r²SCAN+rVV10 run on orthorhombic Ba2BiSn2 in #65 finished: field gradient Vzz (Ba) = 7.08 ×10²¹ V/m², field gradient's asymmetry (Ba) = 0.61, quadrupole coupling size (Ba) = 40.4 MHz, highest NQR line (Ba) = 21.4 MHz, field gradient Vzz (Sn) = -15.1 ×10²¹ V/m², field gradient's asymmetry (Sn) = 0.04
r2SCAN run on marcasite iron ditelluride in #58, neutral Te-site vacancy, tellurium chemical potential at its upper limit finished: unrelaxed formation energy = 2.92 eV, change of net moment = 2 μB